Computed values

TiNiCuAl (No. 216) was studied in HSE12s, where its unit cell volume equals 206.6 Å³ and its number of formula units Z equals 4.